First-principles data

With optB88-vdW, we obtain for dipotassium pentafluoroaluminate [P4/mmm, tetragonal] a volume of the unit cell (8 atoms) of 130.3 Å³ and a volume per atom of 16.28 Å³. Calculations on Cs3CdBr4Cl [I4/mcm, tetragonal] with r2SCAN+rVV10 yield a unit cell volume (36 atoms) of 1368 Å³. Calculations on W2VS5Te [P3m1, trigonal] with LDA (remark: doubtful) yield a unit cell volume (Z = 1) of 159.4 Å³. With r2SCAN, we obtain for LiNbMoO6 [P-4, tetragonal] a volume of the conventional unit cell (Z = 4) of 405.7 Å³ and a volume per atom of 11.27 Å³. Calculations on TiNi6Al [P4/mmm, tetragonal] with EAM (force field) yield a unit cell volume (8 atoms) of 97.25 Å³. With MACE-MPA-0 (machine-learned potential), we obtain for Cu3Ga [Pm-3m, cubic] a unit cell volume of 50.70 Å³ and a number of formula units Z of 1. With r2SCAN, we obtain for LiCo11Ga24 [I4/mmm, tetragonal] a unit cell volume (Z = 2) of 1059 Å³. With PBE, we obtain for CrP [F-43m] a volume of the conventional unit cell (8 atoms) of 148.7 Å³ and a volume per atom of 18.58 Å³. Calculations on Sr2Mn4PbGe3 [Amm2, orthorhombic] with PET-OMat-S (machine-learned potential) yield a conventional cell volume (Z = 2) of 424.2 Å³. Calculations on NaCuS [P-6m2, hexagonal] with r2SCAN+rVV10 yield a unit cell volume (3 atoms) of 52.95 Å³. With CHGNet 0.3.0 (machine-learned potential), we obtain for RbGdO2 [R-3m, rhombohedral] a unit cell volume (hexagonal axes, Z = 3) of 217.0 Å³ and a volume per atom of 18.09 Å³. With r2SCAN, we obtain for Ni3Si7P10 [Cm, monoclinic] a conventional cell volume of 690.0 Å³, a number of atoms in the cell of 40 and a volume per atom of 17.25 Å³. With PBE, we obtain for Sc2O2Se [I-4m2, tetragonal] a unit cell volume of 164.2 Å³, a number of atoms in the cell of 10 and a volume per atom of 16.42 Å³. Calculations on Li4CuBr5 [R3m, rhombohedral] with PET-MAD-S 1.6 (machine-learned potential) yield a cell volume (hexagonal axes, Z = 3) of 726.8 Å³ and a volume per atom of 24.23 Å³. With PET-OMAD-S (machine-learned potential), we obtain for Cd2MgZn3S6 [Pm] a unit cell volume of 258.6 Å³, a number of formula units Z of 1 and a volume per atom of 21.55 Å³. Calculations on MgHfAl4 [F-43m, cubic] with r2SCAN yield a cell volume (Z = 4) of 421.7 Å³.